DFT results

Formula & Symmetry & Functional & net magnetization [Bohr magnetons per atom] \\
\hline
Mg4 P4 Si1 & P-43m, No. 215 & r2SCAN & 0.00 \\
Cd1 O6 Ta2 & P2_1/c, No. 14 & PBE & 0.00 \\
CuMnGa4S8 & P1 & PBEsol & 0.29 \\
TiTaH & P4/nmm & r2SCAN & 0.00 \\
Na1 Sb1 Sr1 & P4/nmm, No. 129 & r2SCAN+rVV10 & 0.00 \\
A15 V3Rh & - & r2SCAN & 0.00 \\
Fe1 Na1 S2 & R3, No. 146 & r2SCAN & 0.00 \\
Ru2 Si2 Th1 & I4/mmm, No. 139 & r2SCAN & 0.00 \\